Calculated properties

When PuCuBaS3 in Cmcm, no. 63 is calculated with r²SCAN, the Pu spin moment magnitude (with SOC) is 4.54 μB and the total spin mag. moment incl. SO coupling is 4.86 μB per formula unit. When Ca2TlCs3Br9 in P-3m1, no. 164 is calculated with r2SCAN+rVV10, the Tl spin moment magnitude (with SOC) is 0.26 μB. When Np2CeK2S6 in C2/m, no. 12 is calculated with r2SCAN+rVV10, the Ce spin moment magnitude (with SOC) is 0.70 μB, the Np spin moment magnitude (with SOC) is 3.28 μB and the total spin mag. moment incl. SO coupling is 7.72 μB per formula unit. When cubic Laves phase Co2Pu is calculated with r²SCAN, the Pu spin moment magnitude (with SOC) is 4.82 μB, the Co spin moment magnitude (with SOC) is 1.49 μB and the total spin mag. moment incl. SO coupling is 2.79 μB per formula unit. When UTl2F6 in Immm, no. 71 is calculated with r2SCAN+U, the U spin moment magnitude (with SOC) is 1.60 μB and the total spin mag. moment incl. SO coupling is 1.91 μB per formula unit. We ran r²SCAN on Pt7Ni5 in C2, no. 5 and found that its Ni spin moment magnitude (with SOC) is 0.97 μB and its total spin mag. moment incl. SO coupling is 6.72 μB per formula unit. When TcTlH2Br8 in C2/m, no. 12 is calculated with r2SCAN+rVV10, the Tc spin moment magnitude (with SOC) is 1.80 μB. When K3Pu2ZrTe6 in C2/m is calculated with r2SCAN+rVV10, the Pu spin moment magnitude (with SOC) is 4.90 μB and the Zr spin moment magnitude (with SOC) is 0.36 μB. When NiCo2Te4 in C2/m is calculated with r²SCAN, the Ni spin moment magnitude (with SOC) is 0.48 μB and the Co spin moment magnitude (with SOC) is 0.33 μB. When RuPtCoO6 in P-31c, no. 163 is calculated with r2SCAN+U, the Co spin moment magnitude (with SOC) is 2.51 μB, the Ru spin moment magnitude (with SOC) is 1.35 μB, the O spin moment magnitude (with SOC) is 0.15 μB and the total spin mag. moment incl. SO coupling is 0.31 μB per formula unit. When TaNpBa2O6 in C2/m, no. 12 is calculated with r²SCAN, the Np spin moment magnitude (with SOC) is 3.13 μB. When KNiPuS3 in Cmcm is calculated with r²SCAN, the Ni spin moment magnitude (with SOC) is 1.03 μB and the Pu spin moment magnitude (with SOC) is 4.05 μB. We ran r2SCAN+rVV10 on BaPuBr6 in R-3 and found that its Pu spin moment magnitude (with SOC) is 3.82 μB and its total spin mag. moment incl. SO coupling is 3.86 μB per formula unit. We ran r2SCAN+rVV10 on Ba2Ag2NpS5 in C2/m and found that its Np spin moment magnitude (with SOC) is 2.80 μB and its total spin mag. moment incl. SO coupling is 2.87 μB per formula unit. We ran r²SCAN on Rb3PuO4(OH)2·H2O in P2_1/c, no. 14 and found that its Pu spin moment magnitude (with SOC) is 0.91 μB and its total spin mag. moment incl. SO coupling is 0.96 μB per formula unit. When PaCrLi4O6 in C2, no. 5 is calculated with r2SCAN+U, the Cr spin moment magnitude (with SOC) is 2.41 μB. When VNb4Ta5 in P4/mmm, no. 123 is calculated with r²SCAN, the V spin moment magnitude (with SOC) is 1.57 μB. When PaY3K4S8 in R-3m, no. 166 is calculated with r2SCAN+rVV10, the Pa spin moment magnitude (with SOC) is 1.01 μB and the total spin mag. moment incl. SO coupling is 1.60 μB per formula unit. We ran r²SCAN on Fr2Np3O8(TeO3)2 in P-1 and found that its Np spin moment magnitude (with SOC) is 0.75 μB. When PtPd4FeP in P4/mmm, no. 123 is calculated with r²SCAN, the Fe spin moment magnitude (with SOC) is 3.62 μB and the Pt spin moment magnitude (with SOC) is 0.25 μB. When TlCrMoF6 in C2/c is calculated with r2SCAN+U, the Cr spin moment magnitude (with SOC) is 3.16 μB and the Mo spin moment magnitude (with SOC) is 1.70 μB. When Hf3Co8Pd in R3m is calculated with r²SCAN, the Hf spin moment magnitude (with SOC) is 0.29 μB and the total spin mag. moment incl. SO coupling is 10.37 μB per formula unit. We ran r²SCAN on Ba2PuO6H in P1, no. 1 and found that its Pu spin moment magnitude (with SOC) is 1.00 μB and its total spin mag. moment incl. SO coupling is 0.97 μB per formula unit. When BiCe3Rb4Te8 in R-3m, no. 166 is calculated with r2SCAN+rVV10, the Ce spin moment magnitude (with SOC) is 1.03 μB and the total spin mag. moment incl. SO coupling is 2.98 μB per formula unit.